* YAsTe [Pnma]: HSE06, with r2SCAN's spin-orbit correction calculated energy gap of the cell's light-absorbing material 0.53 eV
* a-In-Sn-Ga-Zn-O (cation ratio In:Sn:Ga:Zn = 31:27:23:19): r2SCAN+rVV10 (remark: a learned potential made the glass; this method failed its lab check; its conductivities tend to be low) AF thermal conductivity at 600 K 0.913 W m-1 K-1
* NiPt₃B₂ [Pm]: DFT (r2SCAN) compression modulus 218 GPa
* InP covered by a-Be₀.₆Nd₀.₄O₁.₂: r2SCAN with hybrid band edges (remark: a learned potential made the glass; this method failed its lab check; 4f levels left out) ΔEc (Be₀.₆Nd₀.₄O₁.₂ relative to InP) 2.689 eV, ΔEv (InP relative to Be₀.₆Nd₀.₄O₁.₂) 1.997 eV
* HfTa₃P₂ [I4mm]: TM calculated bandgap 0.00 eV
* Ge5Si3 [R3m], -1.2% uniaxial strain along [11-20]: hybrid DFT (HSE06) (remark: without LO-TO splitting) top zone-centre optical mode 420 cm⁻¹
* hexagonal BN(0001)/RbLuS₂(0001) junction: r2SCAN+rVV10 interfacial work of separation 0.185 J m⁻², minimum interfacial distance 3.37 Å, dipole potential step across the interface 0.201 eV
* ordered Mg₀.₅Zn₀.₅Ga [Cmcm]: DFT (r2SCAN) ρ × λ (worst axis) 16.1 ×10⁻¹⁶ Ω m²
* BaPd(010)/K₂S(111) junction: r2SCAN+rVV10 minimum interfacial distance 3.38 Å, dipole potential step across the interface 1.51 eV
* Ni3CuAl4 [P4/mmm]: DFT (r2SCAN) number of electrons in occupied 3d states per Ni atom 9.0, DOS-weighted average of E − EF over occupied Ni 3d states -2.45 eV, number of electrons in occupied 3d states per Cu atom 9.7, DOS-weighted average of E − EF over occupied Cu 3d states -4.26 eV, number of electrons in occupied 3p states per Al atom 2.4, DOS-weighted average of E − EF over occupied Al 3p states -4.63 eV
* Cu₃Au₁₃ [Amm2]: DFT (r2SCAN) Cu 3d PDOS at EF (states/eV/Cu atom) 0.089, Au 5d PDOS at EF (states/eV/Au atom) 0.086
* Co₅CuAl₆ [Cmmm]: DFT (r2SCAN) ρ × λ (worst axis) 29.3 ×10⁻¹⁶ Ω m², current spin polarisation P 13 %